monoclinic LaO$_7$Ti$_3$ in P2$_1$/m | r2SCAN+U | entropy of lattice vibrations at 50 K: 12 J/(mol K) | entropy of lattice vibrations at 100 K: 46 J/(mol K) | entropy of lattice vibrations at 200 K: 130 J/(mol K) | entropy of lattice vibrations at 298 K: 206 J/(mol K) | entropy of lattice vibrations at 600 K: 371 J/(mol K) | entropy of lattice vibrations at 1000 K: 505 J/(mol K)
cubic NbO$_7$V$_2$ in Pa$\bar{3}$ | r2SCAN+U | distance to the convex hull: 52 meV/atom | electronic DOS g(E$_F$): 0.30 per eV per atom | band value of the electronic specific heat coefficient: 7.1 mJ/(mol K²) | D$_{calc}$: 3.04 g/cm³
Y3ScS6 in R-3 | DFT (r2SCAN) | entropy of lattice vibrations at 50 K: 24 J/(mol K) | entropy of lattice vibrations at 100 K: 86 J/(mol K) | entropy of lattice vibrations at 200 K: 206 J/(mol K) | entropy of lattice vibrations at 298 K: 293 J/(mol K) | entropy of lattice vibrations at 600 K: 459 J/(mol K) | entropy of lattice vibrations at 1000 K: 585 J/(mol K)
monoclinic AgCaZn in C2/m | DFT (r2SCAN) | distance to the convex hull: 3 meV/atom | atomization energy per atom: 2.44 eV/atom | electronic DOS g(E$_F$): 0.54 per eV per atom | band value of the electronic specific heat coefficient: 3.84 mJ/(mol K²) | D$_{calc}$: 5.41 g/cm³
AlRhF6 in R-3 | DFT (PBEsol) | direction-averaged optical dielectric constant: 2.956 | directionally averaged linear coefficient of thermal expansion (CTE) at 300 K: 14.93 ×10⁻⁶ K⁻¹ | CTE perpendicular to c at 300 K: 19.48 ×10⁻⁶ K⁻¹ | linear expansion coefficient α$_{∥c}$ at 300 K: 5.829 ×10⁻⁶ K⁻¹ | macroscopic Grüneisen parameter at 300 K: 0.733 | C$_p$ at 300 K: 155.92 J/(mol K)
orthorhombic Ge$_6$MoV$_2$ in C222, (001) slab, thickness t = 13.2 Å | PBEsol+DMFT | Sommerfeld parameter γ: 40.239 mJ/(mol K²)
rhombohedral H$_3$Hf$_2$Mn$_3$Si in R3m, double counting: fixed, bands: r2scan, kelvin: 600 | r2SCAN+DMFT at 600 K with a fixed double counting | proportion of states on the magnetic ions at the poorer edge of the DMFT band gap, defined as 0 if the gap is absent or set by a broad band: 0.00 % | electronic heat capacity coefficient by DMFT: 70.2 mJ/(mol K²)
monoclinic AlAsB$_3$P$_3$ in Pm | PET-OMAD-S (machine-learned potential) | wavenumber of the lowest-lying optical phonon at the Brillouin zone centre (negative if imaginary): 93.54 1/cm | directionally averaged linear coefficient of thermal expansion (CTE) at 300 K: 3.364 ×10⁻⁶ K⁻¹ | macroscopic Grüneisen parameter at 300 K: 0.606 | C$_p$ at 300 K: 140.72 J/(mol K) | entropy (298.15 K): 119.76 J/(mol K)